At the r²SCAN+rVV10 level, monoclinic As2Se3(010) covered by bcc V(100), coincidence cell 2 shows a minimum interfacial distance of 2.38 Å and an interface dipole potential step ΔV of -0.922 eV. At the r²SCAN+rVV10 level, R-3m Y2C(10-14) on Fm-3m CaF2(110) shows a minimum interfacial distance of 2.37 Å and an interface dipole potential step ΔV of 1.92 eV. At the r²SCAN+rVV10 level, Fm-3m Ir(100) on Pnma MoO3(100) shows a minimum interfacial distance of 1.95 Å and an interface dipole potential step ΔV of -0.860 eV. According to r²SCAN+rVV10, rhombohedral BaGeF6(10-10) covered by fcc Al(100), coincidence cell 4 has a minimum interfacial distance of 1.99 Å and an interface dipole potential step ΔV of 0.454 eV. According to r²SCAN+rVV10, P63/mmc Er(0001) on I-42d CuInTe2(103) has a minimum interfacial distance of 2.65 Å and an interface dipole potential step ΔV of -1.22 eV. At the r²SCAN+rVV10 level, zinc-blende AlSb(110) covered by cubic Nb3Ge(110) shows a minimum interfacial distance of 2.63 Å and an interface dipole potential step ΔV of -0.710 eV. At the r²SCAN+rVV10 level, SiO2(110) [I-42d] covered by cubic ZnS(110) shows a minimum interfacial distance of 1.87 Å. At the r²SCAN+rVV10 level, tetragonal Sr3Ti2O7(001) covered by cubic MgPd(100) shows a minimum interfacial distance of 2.27 Å and an interface dipole potential step ΔV of 2.35 eV. According to r²SCAN+rVV10, Pm-3m RuAl(110) on Pnma AlO2H(100), fit 2 has a minimum interfacial distance of 2.41 Å and an interface dipole potential step ΔV of 1.41 eV. According to r²SCAN+rVV10, cubic Si(100) covered by cubic ZrIr3(100) has a minimum interfacial distance of 2.33 Å and an interface dipole potential step ΔV of 0.15 eV. At the r²SCAN+rVV10 level, post-perovskite CaPtO3(010) covered by enargite Cu3AsS4(010) shows a minimum interfacial distance of 2.76 Å and an interface dipole potential step ΔV of 3.33 eV. At the r²SCAN+rVV10 level, monoclinic SrBi2O4(100) covered by β′-TaRu(101) shows a minimum interfacial distance of 1.98 Å and an interface dipole potential step ΔV of 2.31 eV.